Simulation summary

With r²SCAN, we obtain for Gd1 Mo4 Na5 O16 (I41/a, No. 88) a unit cell volume of 1485 Å³, a number of atoms in the cell of 104 and a volume per atom of 14.28 Å³. With BEEF-vdW, we obtain for SrHfP2O8 (P-3m1) a cell volume V (Z = 1) of 173.8 Å³. With PBEsol, we obtain for Hf1 O8 Si2 Ti1 (Imm2, No. 44) a volume of the unit cell of 233.2 Å³ and a number of formula units Z of 2. Calculations on Cd1 Te4 Zn3 (P-43m, No. 215) with PBEsol yield a cell volume V of 236.1 Å³, a number of formula units Z of 1 and a volume per atom of 29.51 Å³. Calculations on Y4Ir3Pd (P4/mmm) with LDA yield a cell volume of 153.8 Å³, a number of formula units Z of 1 and a volume per atom of 19.23 Å³. Calculations on Nb1 Ru2 Ti1 (Fm-3m, No. 225) with PBEsol yield a conventional cell volume of 236.8 Å³ and a number of formula units Z of 4. Calculations on MgScCu2 (P4/mmm) with LDA yield a cell volume of 61.29 Å³ and a number of atoms in the cell of 4. With PET-OMAD-S (machine-learned potential), we obtain for C1 N1 Zr4 (Cmmm, No. 65) a unit cell volume of 193.3 Å³ and a number of atoms in the cell of 12. Calculations on Al2 O6 W1 (P42/mnm, No. 136) with HSE06 yield a cell volume of 172.4 Å³ and a number of atoms in the cell of 18. Calculations on Ba1 O6 Sr1 Zr2 (P4/mmm, No. 123) with PBEsol yield a unit cell volume of 144.2 Å³, a number of formula units Z of 1 and a volume per atom of 14.42 Å³. Calculations on Au1 Cl1 S2 (C2221, No. 20) with r2SCAN+D3(BJ) yield a cell volume V (Z = 4) of 387.6 Å³. With PBEsol, we obtain for Cu2 O6 W1 Zr1 (R-3, No. 148) a unit-cell volume (hexagonal axes) of 335.2 Å³ and a number of formula units Z of 3. With PBE, we obtain for α-quartz germanium dioxide a volume of the conventional unit cell of 126.3 Å³, a number of formula units Z of 3 and a volume per atom of 14.03 Å³. With r2SCAN+U, we obtain for C1 Co1 Li2 Na1 O7 P1 (P21, No. 4) a cell volume V of 274.3 Å³ and a number of formula units Z of 2. With rigid-ion Morse (force field), we obtain for Ge1 O8 Sn1 Zn4 (C2/m, No. 12) a unit cell volume of 602.4 Å³ and a number of formula units Z of 4. Calculations on B2 Re5 Ru1 (Amm2, No. 38) with PBEsol yield a cell volume V (16 atoms) of 193.8 Å³. Calculations on Ba2CdSeO6 (Fm-3m) with r2SCANh yield a volume of the unit cell of 543.2 Å³ and a number of formula units Z of 4. With r2SCAN+U, we obtain for Cr1 Li4 O6 Rh1 (P1, No. 1) a conventional cell volume (Z = 1) of 104.2 Å³. Calculations on Hg1 Mg3 S3 Se1 (Pm, No. 6) with PBEsol yield a cell volume (8 atoms) of 192.4 Å³. With SevenNet-0 (machine-learned potential), we obtain for K1 La1 O6 Ti2 (I-42m, No. 121) a unit cell volume (20 atoms) of 243.3 Å³. Calculations on Ag1 Al1 (P-6m2, No. 187) with PBE yield a unit-cell volume (2 atoms) of 33.82 Å³. Calculations on Ge1 Hf5 N8 (Pm, No. 6) with PET-OMat-S+D3(BJ) (machine-learned potential) yield a conventional cell volume (Z = 1) of 212.5 Å³. With PBE, we obtain for ZrSiO4 (zirconium silicate) (F-43m, No. 216) a conventional cell volume of 570.4 Å³ and a number of atoms in the cell of 24. Calculations on Ta2Ga3 (P4/m) with r²SCAN yield a unit cell volume (10 atoms) of 160.6 Å³ and a volume per atom of 16.06 Å³.